Crystal  Symmetry  Case  Method  Remark  Result  lab value
Fe3Au2  I4/mmm  -  r²SCAN  -  mean interband ε2 from 800 to 2500 nm 26  -
trigonal potassium germanium fluoride  -  +2.4% (0001) biaxial strain, out-of-plane dimension fixed  HSE06@PBE  -  calculated band gap 8.32 eV  -
LaScAu4In2  R-3m  -  r²SCAN  -  interband ε2 (3 eV) 9.6; interband ε2 (5 eV) 8.0  -
Ag2CdGeTe4  I-4  -  HSE06+SOC  -  undoped conductivity over relaxation time (a, 600 K) 0.0065 ×10¹⁸ per Ω m s; undoped conductivity over relaxation time (a, 900 K) 0.095 ×10¹⁸ per Ω m s; undoped conductivity over relaxation time (c, 600 K) 0.0064 ×10¹⁸ per Ω m s; undoped conductivity over relaxation time (c, 900 K) 0.085 ×10¹⁸ per Ω m s  -
Li2SrSiTe4  Pnma  -  r2SCAN+rVV10  -  calculated band gap 2.00 eV  -
KNaCoBr4  P21/m  -  r2SCAN+U+rVV10  -  Curie Weiss temperature -5.7 K  -
Mg6Rh2Au  P-3m1  -  r²SCAN  -  width of hyperbolic range 0.00 eV; mean interband ε2 from 800 to 2500 nm 34  -
C5H5AgO4  P2_1  -  r2SCAN+rVV10  -  bulk modulus 18 GPa  -
Y6Ag2Zn  Immm  -  r²SCAN  -  mean Bader charge (Y) 1.03 e; mean Bader charge (Ag) -1.96 e; mean Bader charge (Zn) -2.27 e  -
ordered Sn0.125Ge0.25Si0.625  R3m  -  r²SCAN  -  volume 22.4 Å³ per atom  -
(B0.6Al0.4)2O3 glass  -  -  r2SCAN+rVV10  a learned potential made the glass  harmonic heat capacity (500 K) 1.13 J/(g K); harmonic heat capacity (600 K) 1.22 J/(g K)  -
KCl  -  Cl migration by the vacancy mechanism, rock-salt, charge +1  r²SCAN  -  migration barrier (one hop, over the shortest distance, 4.45 Å) 0.69 eV  -
Hf4O7(TeO3)  P21  -  r²SCAN  -  density 8.99 g/cm³; energy above competing phases 73 meV/atom; cohesive energy 6.93 eV/atom  -
Ti4Cr2Ge5  Ibam  neutral Ti vacancy, site 8j at 0.24 0.44 0, Ti-rich  r²SCAN  -  unrelaxed formation energy 2.48 eV; change of net moment 0.0 μB  -
TaSiSb  P4/nmm  -  r²SCAN  -  volume 18.2 Å³ per atom  -
UCI  C2/m  -  r2SCAN+rVV10  -  mean Bader basin volume (U) 19.9 Å³; mean Bader basin volume (C) 12.2 Å³; mean Bader basin volume (I) 40.8 Å³  -
Y4Rh2Au  R-3m  -  r²SCAN  -  energy of formation -0.76 eV per atom  -
In2SnSiP4  Fmm2  -  r²SCAN  -  wavelength (dip in reflectance) 560 nm; reflectance (dip in reflectance) 36 %  -
Pb3ZrTi2O9  Cm  substitutional F on the O site (FO), lattice site 2a (0.12 0 0.66), growth environment most favourable for its incorporation  r2SCAN with HSE06 band edges  further charges may be stable  formation energy with Fermi level in mid gap -0.14 eV  -
Hf2NbMo3  R-3m  +2% (0001) biaxial strain  PBEsol+D3(BJ)  -  density of states within about 0.2 eV of the Fermi level 0.589 states/eV per atom; energy relative to the unstrained cell 14.29 meV/atom; mean in-plane stress, positive in tension 6.383 GPa  -
LaAsTe  Pnma  -  HSE  -  calculated band gap 0.43 eV  -
PbRuF6  P-1  -  r²SCAN  -  volume 15.5 Å³ per atom  -
Tl2Pb2Ge2O7  P-3m1  -  HSE  -  calculated band gap 3.53 eV  -
InGaZnO4 (indium gallium zinc oxide)  P2/m  N–vacancy complex (NO–VO), atomically ordered alloy  HSE  -  transition level above valence band (+2/+1) 1.02 eV; transition level below conduction band (+2/+1) 1.96 eV; transition level above valence band (+1/-1) 2.86 eV; transition level below conduction band (+1/-1) 0.12 eV  -
Rb2TlRhF6  Fm-3m  -  r²SCAN  -  mean electron mass 1.30 electron masses  -
InGa6As5Sb2  Imm2  +2% (001) biaxial strain  HSEsol  -  calculated smallest direct gap 0.524 eV; energy relative to the unstrained cell 6.544 meV/atom; mean in-plane stress, positive in tension 2.079 GPa  -
LiLa3Y3Al3Se14  P3  -  r2SCAN+rVV10  -  calculated band gap 2.45 eV  -
krutaite (copper diselenide)  -  -  r²SCAN  -  bulk modulus 72 GPa  -
1T-zirconium disulphide  -  -  MS2  -  energy of formation -1.69 eV per atom  formation enthalpy -577.4 kJ/mol (hexagonal, 298 K)
PbIn2PaCl8  P2/m  -  r2SCAN+rVV10  -  mean electron mass 37.00 electron masses  -
CsCdNpSe3  Cmcm  -  r2SCAN+rVV10  -  energy above hull 0.0 meV/atom; cohesive energy 3.98 eV/atom; density 6.16 g/cm³; formation energy with spin-orbit coupling -1.423 eV/atom  -
Sr10N5BrCl4  R-3m  -  r²SCAN  -  bulk modulus 52 GPa  -